Crystal	Symmetry	Theory	Remark	Net moment [μB/formula unit]
LiTi2Te4	Fd-3m	TPSS	another spin order may be lower	1.00